First-principles data

r²SCAN predicts that Nb₆Mo₅Ga (Immm) has an incompressibility of 212 GPa.